With DFT-r2SCAN, we obtain for Mn3Sc3Se8 in R-3m a total spin moment per formula unit of 0.00 μB.
Calculations on HfNb2C3 in P-3m1 with DFT-r2SCAN yield a total spin moment per formula unit of 0.00 μB.
With r²SCAN+U, we obtain for Mg7Ni5O9(OH)3F3 in P3m1 (remark: the magnetic order is undecided) a total spin moment per formula unit of 0.00 μB.
With DFT-PBE, we obtain for LaCuAsH in P3m1 a total spin moment per formula unit of 0.00 μB.
Calculations on Zr4BN2 in P4_122 with DFT-r2SCAN yield a total spin moment per formula unit of 0.00 μB.
Calculations on NaCrP2Se6 in C2 with r²SCAN+rVV10 (remark: the magnetic order is undecided) yield a total spin moment per formula unit of 3.0 μB.
With DFT-r2SCAN, we obtain for MgCN2 in P63/mmc a total spin moment per formula unit of 0.00 μB.
With r²SCAN+U, we obtain for Al2W3O12 in Pbcn a total spin moment per formula unit of 0.00 μB.
With DFT-r2SCAN, we obtain for Ti2TaCN2 in P4/nmm a total spin moment per formula unit of 0.00 μB.
Calculations on Cs2Tl3I5Br2 in P4/mmm with r²SCAN+rVV10 yield a total spin moment per formula unit of 0.00 μB.
With r²SCAN+rVV10, we obtain for Li4ScMgBi3 in C2221 a total spin moment per formula unit of 0.00 μB.
Calculations on zinc-blende GaN in F-43m with DFT-HSE06 yield a total spin moment per formula unit of 0.00 μB.
Calculations on K3Bi5O12 in Pm with DFT-r2SCAN yield a total spin moment per formula unit of 0.00 μB.
With DFT-r2SCAN, we obtain for Ca3CdF8 in Pm-3m a total spin moment per formula unit of 0.00 μB.
Calculations on MnPtSe2S2 in P2/m with r²SCAN+rVV10 (remark: not the ground state) yield a total spin moment per formula unit of 3.0 μB.
Calculations on MnCoSn2O6 in R3 with DFT-PBE (remark: not the ground state) yield a total spin moment per formula unit of 7.83 μB.